DFT results

Mn$_2$GeI$_6$ [P-31m, trigonal] / DFT (LDA) (remark: other calculations of this phase find no net moment) / magnetic moment 10.00 μB/formula unit
Cu$_5$Ni [P-3m1, trigonal] / DFT-PBEsol / total magnetic moment 0.18 μB per formula unit
AlMnSi [P4/nmm, tetragonal] / DFT (r2SCAN) / net magnetic moment 2.1 μB/formula unit
alpha-gallium arsenate / hybrid DFT (HSE06) / magnetic moment 0.00 μB per formula unit
Zn$_5$La$_4$P [P-1, triclinic] / DFT (r2SCAN) / magnetic moment per formula unit 0.00 μB
Heusler Ni2MnSb [Fm-3m] / DFT (r2SCAN) / M$_{tot}$ per f.u. 4.33 μB
Suzuki-type MgNa$_6$Cl$_8$ / DFT (r2SCAN) / net moment per formula unit 0.00 μB
Cs4Sb2Br3Cl9 [Amm2] / HSEsol / total spin moment 0.00 μB/formula unit
IrNdPbLiO$_6$ [P2$_1$, monoclinic] / r²SCANh (remark: 4f moments left out) / M$_{tot}$ 0.00 μB per formula unit
Co$_2$Ge (dicobalt germanide) [Fm-3m, cubic] / DFT (r2SCAN) (remark: doubtful; another spin order may be lower) / net moment 1.36 μB/formula unit
Nb2V2N5 [C2/m] / DFT (r2SCAN) / magnetic moment 0.00 μB/formula unit
infinite-layer NiLaO$_2$ / DFT (r2SCAN) / magnetic moment 0.00 μB per formula unit